| Formula | Space group | Functional | g(EF) [per eV per atom] |
|---|---|---|---|
| MgAg5 | Cmmm | r²SCAN | 0.27 |
| Na2LiPt2O6 | #12 | r²SCAN | 0.53 |
| YPt4Ga6 | #187 | r²SCAN | 0.35 |
| La5Y3As8 | #166 | r2SCAN+rVV10 | 0.050 |
| NbZn5 | #65 | r²SCAN | 0.27 |
| Hf4InC2Se | #187 | r²SCAN | 0.16 |
| LaNiAsO | #129 | r²SCAN | 0.38 |
| MnCo4Ga5 | #123 | r²SCAN | 0.36 |
| ScAlSi | #62 | r²SCAN | 0.30 |
| Mg5In6Sn | Immm | r²SCAN | 0.38 |
| Sc2ZrCu | #123 | r²SCAN | 0.94 |
| KYB12 | #225 | r²SCAN | 0.046 |
| VNi4Al3 | #123 | r²SCAN | 0.53 |
| Nb2PdSe4S2 | #12 | r2SCAN+rVV10 | 0.16 |
| Sr3AgN | #221 | r2SCAN+rVV10 | 0.53 |
| GeAs | #160 | r2SCAN+rVV10 | 0.023 |
| Au8Zn | #71 | r²SCAN | 0.29 |
| Ba4RhCuZn2 | #187 | r2SCAN+rVV10 | 0.61 |
| MgHf4Se8 | #12 | r²SCAN | 0.33 |
| Mg3RuZn8 | #156 | r²SCAN | 0.18 |
| Ag4Te2S | C2/m | r²SCAN | 0.16 |
| ScCo5P3 | Pnma | r²SCAN | 0.27 |
| Sr2Pd3ZnGe4 | #115 | r²SCAN | 0.44 |
| CaMg2Si2 | #139 | r²SCAN | 0.28 |
| La2YCoBi | #123 | r2SCAN+rVV10 | 0.77 |
| NbNi2Zn | #225 | r²SCAN | 0.96 |
| Y2Ni5P3 | #36 | r²SCAN | 0.48 |
| ScZrRuRh | #216 | r²SCAN | 0.33 |
| ordered YTe0.25Se0.75 | #194 | r2SCAN+rVV10 | 0.37 |
| Zr3Ru2Zn | #123 | r²SCAN | 0.23 |
| ordered Ca4Sb0.5As2.5 | #82 | r2SCAN+rVV10 | 0.68 |
| Tb4IrIn | F-43m | r²SCAN | 0.61 |